Y$_2$RhPt$_3$Ge$_4$ (yttrium rhodium platinum germanide) in P$\bar{4}$m2
functional: DFT-r2SCAN
absorption cross section per unit volume of a small sphere in water from 400 to 700 nm: 19 μm²/μm³
absorption cross section per unit volume of a small sphere in water from 700 to 1350 nm: 6.2 μm²/μm³

rubidium tungstate in C2/m, Sr incorporated on the Rb sublattice, site 4i at 0.34 0 0.26
functional: DFT-HSE06
trap level E$_t$ − E$_v$ (0/1+): 5.34 eV
donor ionization energy (0/1+): 0.83 eV
acceptor ionization energy (1−/0): 6.03 eV
trap depth E$_c$ − E$_t$ (1−/0): 0.15 eV